Calculated properties

When TlScMo₂O₈ [P3̄m1, No. 164] is calculated with r²SCAN+rVV10, the net spin moment is 0.00 μ_B/atom.
When ZrMnAs₂ [P4/nmm, No. 129] is calculated with r²SCAN, the net spin moment is 0.88 μ_B/atom.
We ran r²SCAN+rVV10 on CaLa₄O₂N₃ [R3̄m, No. 166] and found that its net spin moment is 0.00 μ_B/atom.
When O1-CoO₂ [P3̄m1, No. 164] is calculated with r²SCAN+U+rVV10, the net spin moment is 0.00 μ_B/atom.
When Ta7WGe16 [P222] is calculated with r²SCAN, the net spin moment is 0.00 μ_B/atom.
We ran r²SCAN+rVV10 on GeSiB₅ [C2/m, No. 12] and found that its net spin moment is 0.00 μ_B/atom.
We ran r²SCAN on K₂MgSbI [P4/nmm, No. 129] and found that its net spin moment is 0.00 μ_B/atom.
When Sr₂Fe₂OSe₂F₂ [I4/mmm, No. 139] is calculated with r²SCAN, the net spin moment is 0.00 μ_B/atom.
When Na3LaPu2Te6 [C2/m] is calculated with r²SCAN+rVV10, the net spin moment is 0.83 μ_B/atom.
We ran vdW-DF2 on VMo₂S₅Se [P3m1, No. 156] and found that its net spin moment is 0.10 μ_B/atom.
When Ta₄TiCN₄ [P3m1, No. 156] is calculated with HSE06, the net spin moment is 0.06 μ_B/atom.
When Cs2TiCl6 [Fm-3m] is calculated with r²SCAN+rVV10, the net spin moment is 0.00 μ_B/atom.
We ran MS0 on Cu₃Co₄Ge₂ [P3̄m1, No. 164] and found that its net spin moment is 0.53 μ_B/atom.
When wurtzite MgTe is calculated with HSEsol, the net spin moment is 0.00 μ_B/atom.
We ran vdW-DF2 on BaMn₂P₂ [I4/mmm, No. 139] (remark: in its own antiferromagnetic order) and found that its net spin moment is 0.00 μ_B/atom.
When CuNi2S4 [Cmmm] is calculated with r²SCAN, the net spin moment is 0.00 μ_B/atom.
When tetragonal Ba₂YTaO₆ is calculated with r²SCAN0, the net spin moment is 0.00 μ_B/atom.
We ran r²SCAN on Fe₃N [P6₃22, No. 182] and found that its net spin moment is 1.80 μ_B/atom. As measured, it has a saturation moment per atom of 1.5 μB (ε).
We ran r²SCAN on Na2PaNpN4 [P2/m] and found that its net spin moment is 0.00 μ_B/atom.
When Ca2TiVO6 [P21/c] is calculated with r²SCAN+U, the net spin moment is 0.10 μ_B/atom.
We ran r²SCAN on Sr₃Ca₂Mg₄ [P3̄m1, No. 164] and found that its net spin moment is 0.06 μ_B/atom.
When Na₂MgSnSi₄O₁₂ [P2/c, No. 13] is calculated with r²SCAN, the net spin moment is 0.00 μ_B/atom.
When AgHgZnInSeS₃ [P222₁, No. 17] is calculated with r²SCAN, the net spin moment is 0.00 μ_B/atom.
When Zr₇C₂ [P3̄m1, No. 164] is calculated with r²SCAN, the net spin moment is 0.00 μ_B/atom.